DFT results

orthorhombic N5 Nb1 Sc4 (space group #71) was studied in r2SCAN, where its formation enthalpy equals -2.02 eV per atom.
Within r2SCAN+rVV10, rhombohedral Cl3 K1 Ra1 (space group #148) is found to have a ΔE_hull of 111 meV per atom, a cohesive energy Ec of 3.89 eV per atom, a density of 3.33 g/cm^3 and a heat of formation with spin-orbit effects included of -2.585 eV per atom.
Within rVV10, SnGeSb2S5 (space group R3m) is found to have an average volume per atom of 25.1 Å^3/atom.
tetragonal Fe1 In1 Nb2 (space group #123) was studied in r2SCAN (remark: metallic, and in good metals electrons carry most of the heat), where its Pugh ratio (K/G) equals 2.21, its longitudinal acoustic velocity equals 5.23 km/s, its transverse sound velocity equals 2.78 km/s, its mean sound velocity vm equals 3.10 km/s, its θD equals 359 K and its minimum lattice thermal conductivity equals 0.90 W/m-K.
tetragonal Ag1 Au1 Ca1 Si2 (space group #119) was studied in r2SCAN, where its intraband plasma frequency equals 5.61 eV, its vF,rms equals 9.49 ×10⁵ m/s, its electrical resistivity times electron MFP equals 15.0 ×10⁻¹⁶ Ω m², its minimum unscreened plasma frequency equals 5.26 eV, its maximum plasma frequency equals 6.25 eV and its ρλ product along the best axis equals 12.4 ×10⁻¹⁶ Ω m².
tetragonal Ca4 La1 Mg1 (space group #123) (lattice fixed to that of SrCa₄Mg) was studied in HSE06, where its density of states within about 0.2 eV of the Fermi energy equals 1.140 states/eV per atom.
Within r2SCAN, monoclinic Ba2 Cu2 Sn1 (space group #15) is found to have a density of 6.20 g/cm^3.
Within LDA, trigonal Al1 Co2 Si2 (space group #164) ((0001) in-plane biaxial strain of +1%) is found to have an average volume per atom of 12.0 Å^3/atom.